Computed values

Formula & Symmetry & Functional & Result \\
\hline
Rb2HfW3O12 & R-3m & r2SCAN meta-GGA & EFG V_zz (Rb) -0.076 ×10²¹ V/m²; rubidium electric field gradient (EFG) asymmetry parameter 0.00; magnitude of C_Q(Rb) 0.244 MHz; highest nuclear quadrupole resonance frequency of rubidium 0.122 MHz; EFG V_zz (Hf) -3.59 ×10²¹ V/m²; hafnium electric field gradient (EFG) asymmetry parameter 0.00 \\
V2Sb & I4/mmm & r2SCAN meta-GGA & EFG V_zz (Sb) -9.69 ×10²¹ V/m²; antimony electric field gradient (EFG) asymmetry parameter 0.00; magnitude of C_Q(Sb) 127 MHz; highest nuclear quadrupole resonance frequency of antimony 38.2 MHz \\
K3Y2USe6 & C2/m & r2SCAN+rVV10 & EFG V_zz (Y) 0.95 ×10²¹ V/m²; yttrium electric field gradient (EFG) asymmetry parameter 0.00 \\
CdCrSnS4 & Imma & r2SCAN meta-GGA & EFG V_zz (Cd) 3.94 ×10²¹ V/m²; cadmium electric field gradient (EFG) asymmetry parameter 0.04; EFG V_zz (Cr) -1.98 ×10²¹ V/m²; chromium electric field gradient (EFG) asymmetry parameter 0.57; magnitude of C_Q(Cr) 7.17 MHz; highest nuclear quadrupole resonance frequency of chromium 3.77 MHz \\
Ac2UO6 & Immm & r2SCAN meta-GGA & EFG V_zz (Ac) -10.6 ×10²¹ V/m²; actinium electric field gradient (EFG) asymmetry parameter 0.48; EFG V_zz (U) -21.1 ×10²¹ V/m²; uranium electric field gradient (EFG) asymmetry parameter 0.75 \\
Fe2Rh4GaAl & P4/mmm & r2SCAN meta-GGA & EFG V_zz (Ga) 0.12 ×10²¹ V/m²; gallium electric field gradient (EFG) asymmetry parameter 0.00; magnitude of C_Q(Ga) 0.513 MHz; highest nuclear quadrupole resonance frequency of gallium 0.257 MHz; EFG V_zz (Al) -0.04 ×10²¹ V/m² \\
LaPd2Zn5 & Immm & r2SCAN meta-GGA & EFG V_zz (La) 11.2 ×10²¹ V/m²; lanthanum electric field gradient (EFG) asymmetry parameter 0.55; magnitude of C_Q(La) 55.9 MHz; highest nuclear quadrupole resonance frequency of lanthanum 11.6 MHz; EFG V_zz (Pd) 2.62 ×10²¹ V/m²; palladium electric field gradient (EFG) asymmetry parameter 0.72 \\
TlHP2O6 & P-1 & r2SCAN meta-GGA & EFG V_zz (Tl) 5.99 ×10²¹ V/m²; thallium electric field gradient (EFG) asymmetry parameter 0.83; EFG V_zz (H) 1.88 ×10²¹ V/m²; hydrogen electric field gradient (EFG) asymmetry parameter 0.17; magnitude of C_Q(H) 0.130 MHz; highest nuclear quadrupole resonance frequency of hydrogen 0.103 MHz \\
Ca3EuN2I2 & Pm & r2SCAN meta-GGA & EFG V_zz (Eu) 6.62 ×10²¹ V/m²; europium electric field gradient (EFG) asymmetry parameter 0.15; magnitude of C_Q(Eu) 145 MHz; highest nuclear quadrupole resonance frequency of europium 43.2 MHz \\
Hf2FeAl3 & R-3m & r2SCAN meta-GGA & EFG V_zz (Hf) 1.83 ×10²¹ V/m²; hafnium electric field gradient (EFG) asymmetry parameter 0.00; magnitude of C_Q(Hf) 149 MHz; highest nuclear quadrupole resonance frequency of hafnium 31.9 MHz; EFG V_zz (Fe) 2.86 ×10²¹ V/m²; iron electric field gradient (EFG) asymmetry parameter 0.00 \\
Rh2ZnSi & P4/mmm & r2SCAN meta-GGA & EFG V_zz (Si) -1.63 ×10²¹ V/m²; silicon electric field gradient (EFG) asymmetry parameter 0.00 \\
Mn4GaGeC2 & P-6m2 & r2SCAN meta-GGA & EFG V_zz (Ga) -10.2 ×10²¹ V/m²; gallium electric field gradient (EFG) asymmetry parameter 0.00; magnitude of C_Q(Ga) 42.0 MHz; highest nuclear quadrupole resonance frequency of gallium 21.0 MHz; EFG V_zz (Ge) -14.7 ×10²¹ V/m²; germanium electric field gradient (EFG) asymmetry parameter 0.00 \\
Cs4V2Se7 & C2/m & r2SCAN+rVV10 & EFG V_zz (V) 3.38 ×10²¹ V/m²; vanadium electric field gradient (EFG) asymmetry parameter 0.12; magnitude of C_Q(V) 4.25 MHz; highest nuclear quadrupole resonance frequency of vanadium 0.909 MHz \\
La2RhPt3P4 & P-4m2 & r2SCAN meta-GGA & EFG V_zz (La) -2.07 ×10²¹ V/m²; lanthanum electric field gradient (EFG) asymmetry parameter 0.13; magnitude of C_Q(La) 10.3 MHz; highest nuclear quadrupole resonance frequency of lanthanum 2.21 MHz; EFG V_zz (Rh) -4.29 ×10²¹ V/m²; rhodium electric field gradient (EFG) asymmetry parameter 0.01 \\
BiTiSbO6 & P-31c & r2SCAN meta-GGA & EFG V_zz (Bi) -7.03 ×10²¹ V/m²; bismuth electric field gradient (EFG) asymmetry parameter 0.00; magnitude of C_Q(Bi) 71.7 MHz; highest nuclear quadrupole resonance frequency of bismuth 12.0 MHz; EFG V_zz (Ti) 1.77 ×10²¹ V/m²; titanium electric field gradient (EFG) asymmetry parameter 0.00 \\
MoFeNi6 & P4/mmm & r2SCAN meta-GGA & EFG V_zz (Mo) 2.62 ×10²¹ V/m²; molybdenum electric field gradient (EFG) asymmetry parameter 0.00; magnitude of C_Q(Mo) 1.39 MHz; highest nuclear quadrupole resonance frequency of molybdenum 0.418 MHz; EFG V_zz (Fe) -0.45 ×10²¹ V/m²; iron electric field gradient (EFG) asymmetry parameter 0.00 \\